formula	space group	functional	calculated offset of the absorption onset above the band gap [eV]	direct-transition absorption onset at α = 10 × 10⁴ cm⁻¹ [eV]	direct absorption coefficient at 589 nm [per μm]	theoretical maximum power conversion efficiency of a 0.5 μm thick solar cell from direct absorption [%]
cesium potassium silver phosphide CsK₄AgP₂	P6₃/mmc, No. 194	r²SCAN+rVV10 shifted to the HSE06 gap	0.60	2.23	6.0	18.5
KLa2CuSe4	Cmcm	r²SCAN+rVV10 shifted to the HSE06 gap	0.51	3.21	0.91	12.8